r2SCAN+rVV10 run on Tl2HgSnS4 (space group I-42m, #121) finished: electron effective mass = 0.57 electron masses
DFT-r2SCAN run on Mg8Ga2Si (space group C2/m) finished: resistivity times mean free path along worst axis = 19.1 ×10⁻¹⁶ Ω m²
r2SCAN+U+rVV10 run on MgCo2Mn4O12 (space group C2) finished: mean Bader basin volume (Mg) = 5.2 Å³, mean Bader basin volume (Co) = 7.2 Å³, mean Bader basin volume (Mn) = 6.6 Å³, mean Bader basin volume (O) = 12.4 Å³
DFT-r2SCAN run on Ca2Pd3 (space group Immm, #71) finished: mean Bader basin volume (Ca) = 14.1 Å³, mean Bader basin volume (Pd) = 25.5 Å³
DFT-r2SCAN run on MgCuGa2 (space group R3m, #160) finished: resistivity times mean free path along worst axis = 14.3 ×10⁻¹⁶ Ω m²
DFT-PBEsol run on HgZn4Te5 (space group R3m) finished: bulk modulus = 48 GPa
BLYP run on Au2AgZn (space group P4/mmm, #123) finished: density of states within about 0.2 eV of the Fermi level = 0.286 states/eV per atom, mean Fermi velocity = 10.55 10⁵ m/s
r2SCAN+rVV10 run on Tl2Bi2SnO6 (space group P-3, #147) finished: layer electron affinity = 1.97 eV, layer thickness between outermost nuclei = 5.74 Å, layer strain when freed = 0.0 %, layer spacing in the crystal = 7.13 Å, shortest contact between layers = 3.65 Å
r2SCAN with HSE06 band edges run on CaMg2N2 (space group P-3m1, #164), cobalt substitutional on magnesium finished: emission width at 300 K (electron capture at charge +1) = 0.61 eV
AM05 run on YMgAl4 (space group F-43m) finished: volume = 19 Å³ per atom
DFT-PBEsol run on TiIrCu (space group Cmcm, #63), at a pressure of 5 GPa finished: density of states within about 0.2 eV of the Fermi level = 0.405 states/eV per atom
r2SCAN with HSE06 band edges run on Y2ZnS4 (space group Pnma, #62), interstitial hydrogen, in the growth regime where the defect forms most readily (remark: further charges may be stable) finished: formation energy with Fermi level in mid gap = 1.39 eV
DFT-HSE06 run on In7P6As (space group Imm2, #44), germanium substitutional on phosphorus (site 3 of 3), substitution level 1/12 (remark: doubtful) finished: calculated widest gap near the Fermi level = 0.582 eV
HSE06 with spin–orbit coupling run on Hg0.4375Cd0.5625S0.6875Se0.3125/InAs heterostructure, (110) orientation, at the in-plane lattice constant of InAs finished: hole barrier from the first layer into the second = -0.656 eV, calculated first layer's gap = 0.898 eV, calculated second layer's gap = 0.300 eV
r2SCAN+rVV10 run on Ag(100) on BaO(100) finished: shortest distance across = 2.80 Å, interface dipole = 1.99 eV
r2SCAN+rVV10 run on CsAgSe4 (space group P212121) finished: electron density of states mass = 2.4 m_e, effective density of conduction states at 300 K = 9.1e+19 per cm³, distance to the next conduction band = 0.00 eV, hole mass = 2.4 m_e, hole density of states mass = 3.8 m_e, effective density of valence states at 300 K = 1.9e+20 per cm³